Simulation summary

At the r2SCAN+U level, La2NiTiO6 in P21/c (at 600 K) shows a median mean free path of heat-carrying phonons of 31 nm, a median phonon group velocity (heat-carrying modes) of 3.2 km/s and a median τ_ph (heat carriers) of 6.5 ps. According to r2SCAN+rVV10, SmCsS₂ in R3̄m, #166 (temp. 300 K) has a median mean free path of heat-carrying phonons of 24 nm, a median phonon group velocity (heat-carrying modes) of 1.9 km/s and a median τ_ph (heat carriers) of 13 ps. According to r2SCAN+U, Sr2MnO3F in P4/nmm (at 300 K) has a median mean free path of heat-carrying phonons of 7.7 nm, a median phonon group velocity (heat-carrying modes) of 3.2 km/s and a median τ_ph (heat carriers) of 2.8 ps. At the r2SCAN+rVV10 level, ZnHgSeS in R3m, #160 (temp. 300 K) shows a median mean free path of heat-carrying phonons of 11 nm, a median phonon group velocity (heat-carrying modes) of 1.7 km/s and a median τ_ph (heat carriers) of 5.2 ps.